## a-Ga<sub>0.16</sub>Ge<sub>0.4</sub>Sb<sub>0.11</sub>Te<sub>0.33</sub>
r2SCAN with HSE06's shift results
remark: a learned potential made the glass; this method failed a lab check: Tauc gap, between like materials
calculated Tauc gap: 0.463 eV